Computed values

r²SCAN predicts that a (051)-oriented surface of orthorhombic zirconium diantimonide (space group Pnnm, No. 58) has a work function φ of 4.39 eV.
r2SCAN+rVV10 predicts that trigonal SrZn2As2(0001)/trigonal ZrS2(0001) has an interfacial work of separation of 0.38 J/m^2, a minimum distance across the interface d_min of 2.59 Å and an interfacial dipole energy of -0.65 eV.
r²SCAN gives orthorhombic GaHfZn2Zr (space group Amm2, No. 38) a calculated band gap of 0.00 eV.
r²SCAN predicts that rhombohedral Nb2Ru3Sn2 (space group R3m, No. 160) (600 K) has a lattice contribution to the thermal conductivity of 5.1 W m-1 K-1, a lattice contribution to thermal conductivity in the isotopically pure limit of 5.2 W m-1 K-1, a lattice thermal conductivity κ_L for 100 nm grains of 3.8 W m-1 K-1, a lattice thermal diffusivity of 2.2 mm²/s, an isochoric heat capacity per unit volume of 2.33 MJ/(m³ K) and a heat-capacity-weighted anharmonic linewidth-to-frequency ratio in percent of 1.0.
r²SCAN predicts that inverse Heusler CoFe2Ge has an atomic volume of 11.5 Å³ per atom.
r2SCAN with spin–orbit coupling predicts that C3H10CaCl2N2O4 (space group P-1) has a valence-band spin splitting of 0.00 meV, a spin-splitting parameter α of the valence band of 0.00 eV Å, an energy separation of the spin-split conduction bands of 0.00 meV and a coefficient α of the linear-in-k spin splitting in the conduction band of 0.00 eV Å.
LDA predicts that tetragonal Au4Ca3Nb (space group P4/mmm, No. 123) (remark: doubtful: it includes the strain energy of another functional's geometry) has an E_f of -0.52 eV/atom.
r²SCAN predicts that Ba2MgPt4Sn3 (space group P-4m2) has a ⟨V_Bader⟩(Ba) of 25.6 Å3, a ⟨V_Bader⟩(Mg) of 7.1 Å3, a ⟨V_Bader⟩(Pt) of 29.3 Å3 and a ⟨V_Bader⟩(Sn) of 21.5 Å3.
r²SCAN predicts that trigonal Cu3MgSc2 (space group P-3m1, No. 164) has a perceptual lightness L* of 73, a CIE a* of 10, a b* of 12 and a chroma in the CIE L*a*b* colour space of 16.
r2SCAN+rVV10 predicts that vacancy-ordered double perovskite Rb2TiCl6 (space group Fm-3m) (at 300 K) has a median heat-carrier MFP of 6.7 nm, a median speed of heat-carrying phonons of 1.8 km s⁻¹ and a median relaxation time of heat-carrying phonons of 3.3 ps.
r2SCAN+rVV10 with HSE06 band edges gives Cl on O's site in C4H4BrN2NaO3 (space group C2/c) (site 8f at 0.15 0.36 0.86) a zero-phonon line (ZPL) for electron capture at q = +1 of 2.70 eV, a Franck–Condon shift for electron capture at charge +1 of 0.79 eV, a mean phonon energy E_ph for capture of an electron by the +1 charge state of 138 meV, a classical barrier for electron capture by multiphonon emission at a center of charge +1 of 1.15 eV, a photoluminescence peak energy for radiative recombination of a conduction-band electron with the defect in charge state +1 of 1.91 eV and a full width at half maximum of the emission band at 300 K for electron capture at charge +1 of 0.78 eV.
r²SCAN gives orthorhombic Cu2MgPt3 (space group Cmmm, No. 65) a Pt 5d PDOS at E_F (states/eV/Pt atom) of 0.37 and a Cu 3d PDOS at E_F (states/eV/Cu atom) of 0.25.
r²SCAN predicts that orthorhombic Cu2KNbS4 (space group Ama2, No. 40) has a distance to the convex hull of 0.0 meV atom⁻¹, an E_coh of 4.36 eV/atom and a mass density of 3.41 g cm⁻³.
PBEsol+DMFT at 600 K with a fixed double counting, paramagnetic predicts that orthorhombic SnTi5 (space group Cmcm, No. 63) (double counting: fixed, bands: pbesol, kelvin: 600) has a calculated paramagnetic-phase band gap from dynamical mean-field theory of 0.0 eV, an effective mass enhancement from dynamical mean-field theory of 1.30, a DMFT Sommerfeld coefficient per mole of formula units of 22.4 mJ/(mol K²), a largest PM-state long-lived site magnetic moment along one axis calculated with DMFT of 0.33 μB and a maximum DMFT instantaneous local moment √⟨m_z²⟩ of 1.71 μB.
r²SCAN gives hexagonal calcium chloride hydroxide (space group P63mc, No. 186) a n_o of 1.669 and an index of refraction for c-polarized light of 1.651.
r²SCAN gives orthorhombic AgCaZn (space group Ima2, No. 46) a Ca 3d PDOS at E_F (states/eV/Ca atom) of 0.57, an Ag 4d PDOS at E_F (states/eV/Ag atom) of 0.030 and a Zn 3d PDOS at E_F (states/eV/Zn atom) of 0.006.
HSE06 gives Pt2Mo-type Ni2V (space group Immm, No. 71) (+1% [001] uniaxial strain) a mean density of states in a window of roughly ±0.2 eV centred on E_F of 0.597 states/eV per atom, a mean Fermi velocity ⟨v_F⟩ of 5.018 10⁵ m/s, a strain energy of 0.815 meV atom⁻¹ and a stress along the uniaxial loading direction (positive for tension) of 2.411 GPa.
r2SCAN with spin–orbit coupling gives electrons in the conduction band of CrB-type tantalum monoboride (remark: The undoped crystal's own electrons and holes change the coefficient by 10 μV/K or more up to 10²¹ per cm³ at 300 K, up to 10²¹ at 600 K and up to 10²¹ at 900 K, and the second set's often at heavier doping and lower temperature too. Those values hang on the overlap, and on giving electrons and holes the same relaxation time. r2SCAN can close a real gap. HSE06 gives these bands no gap) a thermopower S with 1e+18 carriers/cm³ at 900 K of -34 μV/K, a thermopower S with 1e+19 carriers/cm³ at 900 K of -34 μV/K, a thermopower S with 1e+20 carriers/cm³ at 900 K of -34 μV/K and a thermopower S with 1e+21 carriers/cm³ at 900 K of -32 μV/K.
r²SCAN gives trigonal Al8CaMg3 (space group P3m1, No. 156) an absorptive part of the interband relative permittivity at 3 eV of 11 and an absorptive part of the interband relative permittivity at 5 eV of 2.5.
r2SCAN+rVV10 predicts that the interface between AgMg(110) and ZrN(110) has an interfacial work of separation of 2.47 J/m^2, a metal–substrate work of adhesion W_a (not exceeding 2σ_metal) of 2.18 J/m^2, a Young–Dupré contact angle of 0 deg and a metal–substrate distance of 2.39 Å.
r²SCAN predicts that tetragonal MgPd3Zn2 (space group P4/mmm, No. 123) has a main component V_zz of the EFG tensor at Mg of -0.63 ×10²¹ V/m², an EFG asymmetry parameter η at the Mg site of 0.00, a size of the Mg NMR quadrupolar coupling C_Q of 3.05 MHz, a frequency of the uppermost Mg NQR line of 0.914 MHz, a main component V_zz of the EFG tensor at Zn of -1.69 ×10²¹ V/m² and an EFG asymmetry parameter η at the Zn site of 0.00.
DD-RSH-CAM with spin-orbit coupling gives tetragonal AlInP2 (space group I-42d, No. 122) (at the r2SCAN geometry) a calculated direct band gap of 2.45 eV. As measured, Al0.5In0.5P (alloy, F-43m) has a smallest direct gap of 2.61 eV (film, 6e+17 carriers per cm³, p-type cladding layer in laser structure, photoreflectance).
r2SCAN+rVV10 gives hexagonal K3O (space group P63/mcm, No. 193) a bulk modulus B_0 of 4 GPa.
HSE06 gives the Rh 3d5/2 photoelectron line of CsCl-type rhodium aluminide a Fermi-level-referenced binding energy (BE) of 305.96 eV.
r²SCAN predicts that orthorhombic BrO4Yb3 (space group Cmcm, No. 63) has a distance to the convex hull of 20 meV atom⁻¹, an E_coh of 5.56 eV/atom, a mass density of 8.41 g cm⁻³ and a spin-orbit-corrected formation energy per atom of -3.258 eV/atom. Experimentally, BrO4Yb3 (phase not stated) has a density of 8.367 g/cm³.
r²SCAN predicts that monoclinic RuY4Zn (space group C2/c, No. 15) has a size of the Zn NMR quadrupolar coupling C_Q of 8.29 MHz and a frequency of the uppermost Zn NQR line of 2.42 MHz.
r²SCAN predicts that rhombohedral Ba3Dy4O9 (space group R32, No. 155) has a dominant Raman mode frequency of 319 cm^-1 and an average high-frequency dielectric constant ε_∞ of 3.93.
r2SCAN+rVV10 shifted to the HSE06 gap gives TlOCl (space group Pmmn) a refractive index extrapolated to infinite wavelength of 2.14, an optical permittivity ε_opt of 4.59, a refractive index n (λ = 589 nm) of 2.31, a long-wavelength Δn of 0.064, a double refraction for 589 nm light of 0.067 and a lowest photon energy with direct absorption coefficient α_dir ≥ 1 μm⁻¹ of 2.51 eV.
r2SCAN+U gives monoclinic La2O6PuRb2 (space group C2/m, No. 12) a main component V_zz of the EFG tensor at Rb of -7.54 ×10²¹ V/m², an EFG asymmetry parameter η at the Rb site of 0.02, a size of the Rb NMR quadrupolar coupling C_Q of 24.3 MHz, a frequency of the uppermost Rb NQR line of 12.2 MHz, a main component V_zz of the EFG tensor at La of 24.1 ×10²¹ V/m² and an EFG asymmetry parameter η at the La site of 0.08.
r²SCAN predicts that a (0001)-oriented surface of rhombohedral hafnium monoboride (space group R-3m, No. 166) has a work function φ of 4.88 eV.
r²SCAN predicts that orthorhombic CuNi5 (space group Cmmm, No. 65) has a net magnetization of 0.55 μB per atom.
HSE06 predicts that trigonal CGe6Si5 (space group P3m1, No. 156) (-0.75% [0001] uniaxial strain) has a calculated band gap of 0.00 eV.